DFT results

r2SCAN+rVV10 predicts that Rb$_4$Ag$_3$O$_2$ (P321) has a calculated E$_g$ of 0.0 eV.
hybrid DFT (HSE06) predicts that Ag$_2$GaBSe$_4$ (I$\bar{4}$) has a volume per atom of 22 Å^3/atom.
DFT (r2SCAN) gives thiospinel CuFeCr$_4$S$_8$ an effective density of states in the valence band at 300 K of 2.7e+19 per cm³, an E(VB) − E(VB−1) in the spin channel of the valence-band maximum of 0.00 eV and an energy offset to the valence-band maximum of the other spin channel of 0.21 eV.
AFQMC on cohesion (against r2SCAN) predicts that LiBe$_4$N$_3$ (R$\bar{3}$m) has a cohesive energy correction ΔE$_{coh}$ from AFQMC of -0.11 eV atom⁻¹.
DFT (r2SCAN) predicts that Bi$_2$AmO$_4$I (P4/mmm) has a maximum sphere-projected spin moment of 5.54 μ_B.
r2SCAN+rVV10 predicts that Ba$_5$Hf$_4$S$_{13}$ (I4/mmm) has a hole effective mass in the ab plane of 1.2 m_0 and a hole effective mass along [001] of 6.8 m_0.
SOGGA predicts that a neutral vacancy on the Mg sublattice ($\mathrm{V_{Mg}}$) (next to 1 Hf, 5 Mg and 8 Ni) in Mg$_3$HfNi$_4$ (P4/mmm) (32-atom cell) has an electronic DOS in a window of about ±0.4 eV centered on the Fermi energy of 0.618 states/eV per atom.
MACE-MPA-0 (machine-learned potential) gives MgHg$_3$RhNi (C2/m) (at 12 GPa) a frequency of the lowest Γ-point optical mode (negative values denote imaginary frequencies) of -26.16 cm^-1.
PBE0 predicts that CaC2-type KO$_2$ has a spin contribution to the O magnetic moment of 0.31 μ_B.
DFT (r2SCAN) gives the Si(110)–VPd$_3$ interface an interfacial energy of -0.90 J m⁻².
DFT (r2SCAN) gives Ca$_4$AgAuN$_2$ (Amm2) a Ca–N nearest-neighbor distance of 2.38 Å and an Ag–Au nearest-neighbor distance of 2.84 Å.
DFT (r2SCAN) predicts that a (010)-oriented Ta$_6$W$_5$Mo surface (Immm) (13.6 Å film) has an electronic DOS in a window of about ±0.2 eV centered on the Fermi energy of 0.775 states/eV per atom.
hybrid DFT (HSE06) gives K$_2$NaBi (P6$_3$/mmc) (-1% biaxial strain in the (0001) plane) a frequency of the lowest Γ-point optical mode (negative values denote imaginary frequencies) of 32.69 cm^-1.
DFT (r2SCAN) predicts that Sr$_5$Pd$_2$ (C2/c) has a Sr 4d partial density of states at the Fermi level per eV per Sr atom of 0.53 and a Pd 4d partial density of states at the Fermi level per eV per Pd atom of 0.070.
HISS predicts that Nb2Pd3Pt3 (C222) has a calculated E$_g$ of 0.0 eV.
DFT (r2SCAN) predicts that Ba$_2$Cu$_2$Sn (C2/c) has a D(E$_F$) of 0.091 per eV per atom.
DFT-LDA predicts that MnSeS (P3m1) (1 + 1 superlattice) has a magnetic moment per atom of 0.7 Bohr magnetons per atom.
r2SCAN + spin-orbit coupling gives Ca$_3$Rh$_8$B$_6$ (Fmmm) (remark: The undoped crystal's own electrons and holes change the coefficient by 10 μV/K or more up to 10²¹ per cm³ at 300 K, up to 10²¹ at 600 K and up to 10²¹ at 900 K, and the second set's often at heavier doping and lower temperature too. Those values, of which some even have their sign reversed, hang on the overlap, and on giving electrons and holes the same relaxation time. r2SCAN can close a real gap) a S$_{undoped}$(300 K) with DOS scattering of -11 μV K⁻¹, a S$_{undoped}$(600 K) with DOS scattering of -19 μV K⁻¹ and a S$_{undoped}$(900 K) with DOS scattering of -21 μV K⁻¹.
r2SCAN+U+rVV10 gives Mn$_5$CrO$_{12}$ (C2/m) a conduction-band effective mass along a of 2.8 m_0 and an electron mass parallel to the b-axis of 2.8 m_0.
DFT (r2SCAN) predicts that Ba$_2$Pd$_3$Au (R$\bar{3}$m) has an ε$_2$ at 0.5 eV excluding the intraband (Drude) term of 15, an ε$_2$ at 0.75 eV excluding the intraband (Drude) term of 12, an ε$_2$ at 1 eV excluding the intraband (Drude) term of 24, an ε$_2$ at 1.25 eV excluding the intraband (Drude) term of 26, an ε$_2$ at 1.5 eV excluding the intraband (Drude) term of 18 and an ε$_2$ at 2 eV excluding the intraband (Drude) term of 17.
DFT (r2SCAN) predicts that Ce on the In site (CeIn) in glassy InGaZnO (atomic ratio In:Ga:Zn:O = 14.3:14.3:14.3:57.1) (site-averaged) (remark: the same calculation in HSE06 failed its lab check; a learned potential made the glass) has a transition level ε(0/+1) measured from the VBM of 1.78 eV.
DFT (r2SCAN) gives a (110)-oriented Mo$_3$Ni$_{20}$B$_6$ surface (Fm$\bar{3}$m) (no spin) a WF of 4.9 eV.
DFT (r2SCAN) gives Y$_3$Sc$_7$Ir$_4$ (C2/m) a DOS at E$_F$ with SOC of 1.05 per eV per atom and a cohesive energy per atom with spin-orbit coupling (SOC) of 5.35 eV atom⁻¹.
DFT (r2SCAN) gives Ba$_3$Al (Pnma) a principal EFG component V$_{zz}$ at the Al site of 0.99 ×10²¹ V/m², an EFG asymmetry (Al) of 0.74, an abs(C$_Q$) for Al of 3.52 MHz and a max. NQR freq. (Al) of 0.973 MHz.